DFT results

We ran HSE06+D3 on CdGe2I6 (space group P-31m) and found that its magnetic moment per formula unit is 0.00 μB. When VRuAuZn (space group F-43m, No. 216) is calculated with optB88-vdW+SOC (remark: another spin order may be lower), the magnetic moment per formula unit is 1.23 μB. When PdCrO₂ (space group R-3m, No. 166) is calculated with r²SCAN, the magnetic moment per formula unit is 0.00 μB. We ran r2SCANh on Ag₁₅ZnTiP₁₅N₃₂ (space group I-4, No. 82) and found that its magnetic moment per formula unit is 0.00 μB.